First-principles data

Q: What does r²SCAN+rVV10 give for SnTaTe2 [P-6m2]?
A: The energy above the convex hull is 113 meV/atom, the cohesive energy Ec is 4.43 eV/atom, the density of states at the Fermi energy is 0.54 per eV per atom, the γ_band is 5.12 mJ/(mol K²), the mass density is 8.21 g/cm3 and the ΔHf (incl. SOC) is -0.215 eV/atom.

Task: estimate the r²SCAN+rVV10 result for C8H20Br2CoO6 [P-1].
Answer: molar heat capacity at constant volume at 50 K 92 J/(mol K), molar heat capacity at constant volume at 100 K 170 J/(mol K), molar heat capacity at constant volume at 200 K 266 J/(mol K), molar heat capacity at constant volume at 298 K 348 J/(mol K), molar heat capacity at constant volume at 600 K 555 J/(mol K) and molar heat capacity at constant volume at 1000 K 699 J/(mol K)

Measurements on CuGaS2 (I-42d) find a linear thermal expansion coefficient of 7.7 10⁻⁶/K and a heat capacity of 89.2 J/(mol K) (single crystal).
Q: What does PBEsol give for CuGaS2 [Cc] (remark: doubtful: it relaxed to a cell whose proportions differ from the given one's by over 8%)?
A: The minimum optical phonon frequency ω_min at the Γ point (imaginary modes negative) is 83.70 cm-1, the direction-averaged CLTE at 300 K is 7.839 ppm/°C, the thermodynamic Grüneisen parameter γth at 300 K is 1.010, the Cp at 300 K is 90.16 J/(mol K) and the third-law entropy at 298.15 K is 117.00 J/(mol K).

Task: estimate the PBEsol+DMFT result for Y2MoAl3 [R-3m].
Answer: Sommerfeld coefficient 13.206 mJ/(mol K²)

Q: What does PBEsol+DMFT at 600 K with a fixed double counting give for Sc3Fe2Si3 [Cmcm]?
A: The share of the density of states projected onto magnetic ions at the poorer gap edge in dynamical mean-field theory (0 if there is no gap or a wide band sets it) is 0.00 % and the electronic heat capacity coefficient by DMFT is 12.24 mJ/(mol K²).

Q: What does PBEsol, harmonic give for ilmenite-type CuVO3 [R-3]?
A: The PBEsol first phonon gap edge ratio (upper/lower, 1 if gapless) is 1.04, the PBEsol zero-point energy is 64.6 meV/atom, the phonon entropy at 298 K calculated with the PBEsol functional is 99.0 J/(mol K) and the volumetric heat capacity at 298 K (PBEsol, harmonic approximation) is 3.304 MJ/(m³·K).

Q: What does r2SCAN give for VPd5Cu4 [Pmma]?
A: The energy above the convex hull is 23 meV/atom, the cohesive energy Ec is 4.23 eV/atom, the density of states at the Fermi energy is 0.45 per eV per atom, the γ_band is 10.7 mJ/(mol K²) and the mass density is 10.3 g/cm3.

Q: What does PET-MAD, by thermodynamic integration give for Ta3W5 [Im-3m]?
A: The melting point predicted by a universal machine-learning interatomic potential is 2669 K, the latent heat of fusion (universal MLIP) is 393.6 kJ/mol and the volume change on fusion calculated with a universal interatomic potential is 5.6 %.

Q: What does PBEsol+DMFT give for FeZnAl [Fmm2]?
A: The Sommerfeld coefficient is 11.688 mJ/(mol K²).

Q: What does r2SCAN give for BaRu2O6 [P-31m]?
A: The average atomic volume at 300 K is 15.04 Å3/atom, the theoretical density at a temperature of 300 K is 5.34 g/cm3, the static bulk modulus is 90 GPa, the 0 K bulk modulus is 89 GPa, the 300 K bulk modulus is 88 GPa and the heat capacity at constant pressure (T = 300 K) is 172.8 J/(mol K).

Q: What does r2SCAN give for LaCuS2 [P21/c]?
A: The vibrational contribution to the entropy at 50 K is 16.0 J/(mol K), the vibrational contribution to the entropy at 100 K is 48.0 J/(mol K), the vibrational contribution to the entropy at 200 K is 100.4 J/(mol K), the vibrational contribution to the entropy at 298 K is 136.4 J/(mol K), the vibrational contribution to the entropy at 600 K is 204.0 J/(mol K) and the vibrational contribution to the entropy at 1000 K is 254.4 J/(mol K).

Q: What does r2SCAN give for CePa8 [I4/mmm]?
A: The energy above the convex hull is 43 meV/atom, the cohesive energy Ec is 6.07 eV/atom, the density of states at the Fermi energy is 1.68 per eV per atom, the γ_band is 35.64 mJ/(mol K²), the mass density is 14.53 g/cm3 and the ΔHf (incl. SOC) is 0.044 eV/atom.

Task: estimate the r²SCAN+rVV10 result for Cs3Pu2Cl7 [I4/mmm].
Answer: energy above the convex hull 45 meV/atom, cohesive energy Ec 3.87 eV/atom, density of states at the Fermi energy 0.13 per eV per atom, γ_band 3.6 mJ/(mol K²), mass density 4.37 g/cm3 and ΔHf (incl. SOC) -2.232 eV/atom

Q: What does r2SCAN give for Sr2Cu3InSn4 [P-4m2]?
A: The energy above the convex hull is 22 meV/atom, the cohesive energy Ec is 3.44 eV/atom, the density of states at the Fermi energy is 0.30 per eV per atom, the γ_band is 7.1 mJ/(mol K²), the mass density is 6.74 g/cm3 and the ΔHf (incl. SOC) is -0.365 eV/atom.

Q: What does r²SCAN, harmonic, at constant volume give for double perovskite Ba2ScSbO6?
A: The lattice specific heat at 298 K in the harmonic approximation (r2SCAN) is 202 J/(mol K).

Q: What does r²SCAN+rVV10 give for amorphous Si0.8Ca0.2O0.69N0.74 (remark: a learned potential made the glass)?
A: The vibrational entropy at 300 K is 1.58 k_B per atom and the zero-point vibrational energy is 101 meV/atom.

Task: estimate the r²SCAN+rVV10 result for amorphous Si37Te36Ge27 (remark: a learned potential made the glass).
Answer: vibrational entropy at 300 K 4.26 k_B per atom and zero-point vibrational energy 36.0 meV/atom

Q: What does r2SCAN give for ordered Ba0.5Sr0.5F2 [P4/mmm]?
A: The molar heat capacity at constant volume at 50 K is 15.6 J/(mol K), the molar heat capacity at constant volume at 100 K is 40.8 J/(mol K), the molar heat capacity at constant volume at 200 K is 62.4 J/(mol K), the molar heat capacity at constant volume at 298 K is 68.7 J/(mol K), the molar heat capacity at constant volume at 600 K is 73.2 J/(mol K) and the molar heat capacity at constant volume at 1000 K is 74.4 J/(mol K).

Q: What does r²SCAN, harmonic give for Nb10ZnAl4 [P42/mnm]?
A: The r2SCAN ratio of the top to the bottom of the first phonon gap (1 if gapless) is 1.05, the ZPVE (r²SCAN) is 37.6 meV/atom and the S_vib(298 K, r2SCAN) is 428 J/(mol K).

Task: estimate the r2SCAN result for Y5Ge2O12 [C2/m].
Answer: molar heat capacity at constant volume at 50 K 42 J/(mol K), molar heat capacity at constant volume at 100 K 141 J/(mol K), molar heat capacity at constant volume at 200 K 296 J/(mol K), molar heat capacity at constant volume at 298 K 372 J/(mol K), molar heat capacity at constant volume at 600 K 445 J/(mol K) and molar heat capacity at constant volume at 1000 K 464 J/(mol K)

Q: What does PBEsol+DMFT give for Ti2AgAl3 [Cmmm] (+1.5% isotropic strain within the (010) plane)?
A: The Sommerfeld coefficient is 8.898 mJ/(mol K²).

Task: estimate the PBEsol+DMFT result for Mg2NiGa3 [Pmm2].
Answer: Sommerfeld coefficient 5.484 mJ/(mol K²)

Task: estimate the r2SCAN result for La3Mg2Zn [Cmmm].
Answer: energy above the convex hull 11 meV/atom, cohesive energy Ec 2.97 eV/atom, density of states at the Fermi energy 1.04 per eV per atom, γ_band 14.70 mJ/(mol K²) and mass density 4.96 g/cm3

Q: What does LDA give for Sr2Ge [Fm-3m]?
A: The minimum optical phonon frequency ω_min at the Γ point (imaginary modes negative) is 120.4 cm-1, the direction-averaged CLTE at 300 K is 14.44 ppm/°C, the thermodynamic Grüneisen parameter γth at 300 K is 1.204, the Cp at 300 K is 74.37 J/(mol K) and the third-law entropy at 298.15 K is 132.81 J/(mol K).